r2SCAN+rVV10 predicts that Ba4SbIBr2 in No. 10 has a shortest Ba–Br bond length of 3.32 Å, a shortest Ba–Sb bond length of 3.36 Å and a shortest Ba–I bond length of 3.47 Å.
r2SCAN+rVV10 predicts that the rubidium lead neptunium selenide Rb3Pb2NpSe6 in No. 12 has a shortest Np–Se bond length of 2.82 Å, a shortest Pb–Se bond length of 3.03 Å and a shortest Rb–Se bond length of 3.38 Å.